the (10-4) BiN2F3 surface (space group P2_1/m) (terminated by 3 F (out of BiN2F3) over BiN2 (out of BiN2F3) and BiN2F3, from the bulk band edges) was studied in r²SCAN+rVV10, where its surface ionization energy equals 8.18 eV.
GaZnPS (space group Pmm2) was studied in HSE, where its least vertical distance from the electrons' band to the next, near its edge, in HSE06, up to 5 eV equals 2.51 eV.
SnZnMgO4 (space group Imma) was studied in r²SCAN, where its mean on site force constant (Mg) equals 184 N/m, its mean on site force constant (Zn) equals 148 N/m, its mean on site force constant (Sn) equals 455 N/m and its mean on site force constant (O) equals 215 N/m.
InSbSe (space group Cm) was studied in r²SCAN, where its refractive indices for light polarised (at θ = 29° from z and φ = 180° from x) equals 2.605, its refractive indices for light polarised (at θ = 61° from z and φ = 0° from x) equals 2.728 and its refractive indices for light polarised (along b) equals 2.977.